Calculated properties

Q: What does DFT (r2SCAN) give for ZnPt2ScSr (I-4m2, No. 119)?
A: The mean atomic volume is 21.2 Å3/atom.